Q: What does r2SCAN+rVV10 give for As3In4Te (space group I-42m)?
A: The shear modulus is 9.3 GPa, the Young's modulus is 26.0 GPa, the transverse contraction ratio is 0.41, the density ρ is 5.43 g/cm3, the bulk modulus under hydrostatic loading is 46.4 GPa and the universal elastic anisotropy (A_U) is 0.02.

Q: What does r²SCAN give for the (010) face of BaPtSn2 (space group Cmcm)?
A: The surface energy per unit area is 0.5 J/m2.

Task: estimate the r2SCAN+U+rVV10 result for F6In2Ti (space group C2/m).
Answer: E_f -2.9 eV atom⁻¹

Q: What does r²SCAN give for Ga4Ge3Sr2Zn (space group P-4m2)?
A: The CIELAB lightness L* is 83, the redness (a*) is -1, the CIE b* is 3 and the CIELAB chroma is 3.

Task: estimate the rev-vdW-DF2 result for In4Se3Te2 (space group P-3m1).
Answer: E_f -0.4 eV atom⁻¹

Q: What does r2SCAN+rVV10 give for HfSe2 (space group P-3m1) (temperature: 300)?
A: The lattice contribution to the thermal conductivity at 300 K, maximized over direction (Boltzmann equation, r2SCAN functional) is 11.41 W m⁻¹ K⁻¹, the isotopically pure average lattice thermal conductivity at 300 K (r2SCAN, BTE) is 8.43 W m⁻¹ K⁻¹, the four-phonon (4ph) share of scattering among the phonons responsible for heat transport at 300 K from the Peierls–Boltzmann equation in r2SCAN is 6.1 %, the cutoff MFP giving half of the total lattice thermal conductivity at 300 K by the BTE with the r2SCAN meta-GGA is 69.2 nm, the lattice thermal conductivity along the a axis at 300 K from the Boltzmann transport equation with r2SCAN is 11.41 W m⁻¹ K⁻¹ and the κ_L along b at 300 K (r2SCAN, phonon BTE) is 11.41 W m⁻¹ K⁻¹.

Task: estimate the r2SCAN+rVV10 result for the (10-13) face of SSb2Sc3 (space group P-3m1).
Answer: work function 3.7 eV

Task: estimate the PBEsol result for AlCo8Fe4Si3 (space group Pm-3m) (-1.5% equibiaxial strain in (001)).
Answer: density ρ 7.827 g/cm3, mean distance to the closest neighbouring atom 2.388 Å, shortest Fe nearest-neighbour distance 2.371 Å, maximum first-shell Fe–neighbour separation r_max 2.419 Å and relative change in the (001) interplanar spacing 2.229 %

Q: What does r²SCAN give for neutral v_Ag (site 1 of 5) in Ag5In3 (space group P3m1) (32-atom host supercell, Ag-rich regime)?
A: The formation energy E_f is 0.5 eV.

Q: What does r2SCAN+U give for HfO4V (space group P2/c)?
A: The largest phonon frequency in the Brillouin zone is 861 cm-1, the highest Γ-point LO phonon wavenumber is 812 cm-1, the DOS-weighted average phonon frequency ω_av is 395 cm-1, the Debye temp. (from avg. phonon frequency) is 758 K, the widest phononic band gap is 0 cm-1 and the zero-point energy is 73.5 meV atom⁻¹.

Q: What does r2SCAN+rVV10 give for Fm-3m TiN(100) on P21/c Ag2SiS3(001) (remark: this method failed a lab check: work of separation)?
A: The ideal work of separation is 0.610 J/m2.

Task: estimate the r²SCAN result for Au3Ge2Sb2 (space group P-1).
Answer: ε′(633 nm) -31 and imaginary part of the relative permittivity at 633 nm 21

Q: What does HSE06 give for Ca_i in CCa5O11Si2 (space group P21/c) (remark: further charges may be stable)?
A: The (2+/+) double donor level above the valence band is 4.17 eV, the (2+/+) double donor level below the conduction band is 2.22 eV, the (+/0) donor level above the valence band is 4.21 eV and the (+/0) donor level below the conduction band is 2.19 eV.

Q: What does r²SCAN give for the 197Au Mössbauer spectrum of AgAuHfMg (space group F-43m)?
A: The quadrupole splitting ΔE_Q of Au is 0.00 mm/s.

Task: estimate the r2SCAN+rVV10 result for amorphous Ge46As18Se36 (remark: a learned potential made the glass).
Answer: mean Born charge of As -0.51 e, mean Born charge of Ge 1.70 e and mean Born charge of Se -1.87 e

Q: What does PBEsol give for As2B3GaSb2 (space group Cm) (uniaxial [010] strain of +2%, laterally clamped)?
A: The lowest zone-center optical phonon frequency (negative if imaginary) is 29.83 cm-1.